Within DFT-r2SCAN, AgAlSc$_4$ [#12] is found to have a volume of 22 A^3/atom.